1. ZnGaAlO4 (Imma), at 600 K: r2SCAN meta-GGA lattice thermal conductivity (a) 11 W/(m K), lattice thermal conductivity (b) 11 W/(m K), lattice thermal conductivity (c) 10 W/(m K)
2. RbPrS2 (R-3m, no. 166), at 600 kelvin: r2SCAN+rVV10 lattice thermal conductivity (a) 2.0 W/(m K), lattice thermal conductivity (b) 2.0 W/(m K), lattice thermal conductivity (c) 1.2 W/(m K)